Simulation summary

When a (112̄0) thin film of Ga₂Ir₂ScMg (roughly 9 angstroms thick) is calculated with PBEsol, the work function Φ is 4.4 eV.
When the AgBaSi (100) surface (Immm, #71) (4.5 Å thick layer) is calculated with r2SCAN+SOC, the work function Φ is 3.0 eV.
When the IrFe₅ (101) surface (P4/mmm, #123) (10.7 Å thick layer) is calculated with HISS, the work function Φ is 3.9 eV.
We ran LDA on the Zr₈C₃N₂ (110) surface (C2/m, #12) (5.6 Å thick layer) and found that its work function Φ is 2.7 eV.